{"compound": "orthorhombic CrCo5Pt6", "space_group": "Immm, No. 71", "method": "r2SCAN", "energy above hull [meV/atom]": 19, "cohesive energy [eV/atom]": 5.28, "states at Fermi level [per eV per atom]": 0.68, "unenhanced Sommerfeld coefficient [mJ/(mol K²)]": 19.3, "density [g/cm³]": 15.47, "formation energy with spin-orbit coupling [eV/atom]": -0.172}
{"compound": "tetragonal Ti3OsIr", "space_group": "P4mm, No. 99", "method": "r2SCAN, harmonic", "ratio of the lowest phonon gap's upper edge to its lower (1 if there is no gap) by r2SCAN": 1, "zero-point energy by r2SCAN [meV per atom]": 39.4, "vibrational entropy at 298 K by r2SCAN [J/(mol K)]": 138.0}
{"compound": "CaPbTe2", "space_group": "R-3m", "method": "PBEsol", "lowest optical phonon at the zone centre (negative if imaginary) [cm⁻¹]": 60.24, "mean electronic relative permittivity": 11.04, "mean linear thermal expansion coefficient at 300 K [10⁻⁶/K]": 15.90, "mean Grüneisen parameter at 300 K": 1.625, "heat capacity at constant pressure at 300 K [J/(mol K)]": 100.00, "entropy at 298.15 K [J/(mol K)]": 189.84}
{"compound": "α-Cu3V2O8", "space_group": "P-1", "method": "harmonic phonons (r2SCAN+U, with PBEsol+U's Born charges)", "ratio of the lowest phonon gap's upper edge to its lower (1 if there is no gap) by r2SCAN+U": 1.07, "zero-point energy by r2SCAN+U [meV per atom]": 70.9, "vibrational entropy at 298 K by r2SCAN+U [J/(mol K)]": 263, "harmonic heat capacity at 298 K by r2SCAN+U [J/(mol K)]": 240}
{"compound": "orthorhombic Sr6SbSe4", "space_group": "Cmcm, No. 63", "method": "r2SCAN+rVV10", "energy above hull [meV/atom]": 45, "cohesive energy [eV/atom]": 4.29, "states at Fermi level [per eV per atom]": 0.02, "unenhanced Sommerfeld coefficient [mJ/(mol K²)]": 0.6, "density [g/cm³]": 4.41, "formation energy with spin-orbit coupling [eV/atom]": -1.987}
{"compound": "rhombohedral Sc3Mg2", "space_group": "R-3m, No. 166", "method": "r2SCAN", "energy above hull [meV/atom]": 51, "cohesive energy [eV/atom]": 3.08, "states at Fermi level [per eV per atom]": 0.65, "unenhanced Sommerfeld coefficient [mJ/(mol K²)]": 7.70, "density [g/cm³]": 2.51}
{"compound": "tetragonal BaAu4Ga4", "space_group": "I4/m, No. 87", "system": "element: Ba", "method": "r2SCAN, harmonic", "ratio of the lowest phonon gap's upper edge to its lower (1 if there is no gap) by r2SCAN": 1.16, "zero-point energy by r2SCAN [meV per atom]": 20.0, "vibrational entropy at 298 K by r2SCAN [J/(mol K)]": 414.0, "mean frequency of Ba's vibrations by r2SCAN [cm⁻¹]": 64, "mean force constant of Ba by r2SCAN [N/m]": 38, "root-mean-square displacement of Ba along one axis at 0 K by r2SCAN [Å]": 0.0488}
{"compound": "monoclinic LaAs3", "space_group": "C2/m, No. 12", "method": "r2SCAN", "energy above hull [meV/atom]": 92, "cohesive energy [eV/atom]": 3.97, "states at Fermi level [per eV per atom]": 0.31, "unenhanced Sommerfeld coefficient [mJ/(mol K²)]": 2.96, "density [g/cm³]": 6.36}
{"compound": "monoclinic NaTm(SO4)2", "space_group": "P21/m, No. 11", "method": "r2SCAN", "isochoric heat capacity (50 K) [J/(mol K)]": 42, "isochoric heat capacity (100 K) [J/(mol K)]": 97, "isochoric heat capacity (200 K) [J/(mol K)]": 158, "isochoric heat capacity (298 K) [J/(mol K)]": 197, "isochoric heat capacity (600 K) [J/(mol K)]": 257, "isochoric heat capacity (1000 K) [J/(mol K)]": 282}
{"compound": "tetragonal ScSn2", "space_group": "I41/amd, No. 141", "method": "r2SCAN", "vibrational entropy (50 K) [J/(mol K)]": 16.2, "vibrational entropy (100 K) [J/(mol K)]": 46.8, "vibrational entropy (200 K) [J/(mol K)]": 90.9, "vibrational entropy (298 K) [J/(mol K)]": 119.1, "vibrational entropy (600 K) [J/(mol K)]": 170.4, "vibrational entropy (1000 K) [J/(mol K)]": 208.5}
{"compound": "TiMn4Pt15", "space_group": "P4/mmm", "method": "r2SCAN", "energy above hull [meV/atom]": 2, "cohesive energy [eV/atom]": 5.75, "states at Fermi level [per eV per atom]": 0.70, "unenhanced Sommerfeld coefficient [mJ/(mol K²)]": 33.2, "density [g/cm³]": 17.72, "formation energy with spin-orbit coupling [eV/atom]": -0.583}
{"compound": "TiPtSi", "space_group": "Pnma", "method": "r2SCAN", "lowest optical phonon at the zone centre (negative if imaginary) [cm⁻¹]": 76.13, "mean linear thermal expansion coefficient at 300 K [10⁻⁶/K]": 7.823, "mean Grüneisen parameter at 300 K": 1.925, "heat capacity at constant pressure at 300 K [J/(mol K)]": 67.23, "entropy at 298.15 K [J/(mol K)]": 80.64}